DFT (r2SCAN) gives AuBO2 [Cc] (remark: doubtful: two programs disagree under PBEsol) a volume of 14 Å^3/atom.
hybrid DFT (HSE06) gives sulfur at the oxygen position in Cs3TeO3F3 [R3, no. 146] (1 in 9) a substitution energy E_sub of 1.7 eV.
DFT (r2SCAN) predicts that TiVB2 [Pmc21, no. 26] (2 + 2 superlattice) has a volume of 10 Å^3/atom.
DFT (r2SCAN) gives Ca2CrN3 [P-1, no. 2] an elastic stiffness C44 of 74.5 GPa, an elastic stiffness C55 of 45.6 GPa, an elastic stiffness C66 of 48.6 GPa, an elastic stiffness C14 of 0.3 GPa, an elastic stiffness C15 of -8.8 GPa and an elastic stiffness C16 of -13.9 GPa.
r2SCAN+rVV10 gives K2NaIn3I6 [C2/m, no. 12] an energy above the ground-state hull of 48 meV/atom, a cohesive energy of the solid of 2.66 eV per atom, a mass density of 4.12 g/cm³ and a heat of formation with spin-orbit effects included of -1.007 eV per atom.
hybrid DFT (HSE06) predicts that HgZn2Te3 [Cc, no. 9] has a theoretical VBM–CBM gap of 1.4 eV.
hybrid DFT (HSE06) gives NaNpSe2 [R-3m] a theoretical VBM–CBM gap of 1.2 eV.
DFT (r2SCAN) gives Tl2Zr(PO4)2 [P-3, no. 147] an average Tl Bader charge of 0.84 e, an average Zr Bader charge of 2.82 e, an average P Bader charge of 3.88 e and an average O Bader charge of -1.53 e.
r2SCAN+rVV10 shifted to the HSE06 gap gives C13H10BrN3 [P21] a direct absorption onset at α = 1 μm⁻¹ of 3.43 eV, a theoretical absorption edge offset above E_g of 0.23 eV, a direct absorption onset at α = 10 μm⁻¹ of 3.51 eV, a direct absorption coefficient at 589 nm of 0.00 per μm and a maximum theoretical PV efficiency for a 0.5-micrometer-thick absorber (direct absorption only) of 1.4 %.
DFT (r2SCAN) predicts that the 193Ir Mössbauer spectrum of Cs2NaIrH6 [P-3m1] has an isomer shift (IS) at the Ir site relative to Ir metal of 0.12 mm/s.
r2SCAN+U gives Ni2P5O15 [P2/c, no. 13] a V_zz at the Ni nucleus of 3.02 ×10²¹ V/m², a (V_xx − V_yy)/V_zz at the Ni site of 0.70, a magnitude of the Ni quadrupole coupling constant of 11.8 MHz and a position of the highest-frequency peak in the nickel NQR spectrum of 6.38 MHz.
r2SCAN with HSE06 band edges gives sulfur at the fluorine position in yttrium oxyfluoride [Pnma, no. 62] (in the growth that favours it most) (remark: further charges may be stable) a defect formation energy at the valence band maximum (q = +3) of -2.48 eV, a defect formation energy at the valence band maximum (q = 0) of 2.67 eV and a defect formation energy at the valence band maximum (q = -1) of 4.59 eV.